With PBEsol, we obtain for a (10-10)-oriented surface of 211 MAX phase Ti2AlC (10.6 Å thick) a density of states N(E) averaged over approximately EF ± 0.2 eV of 0.694 states/eV per atom.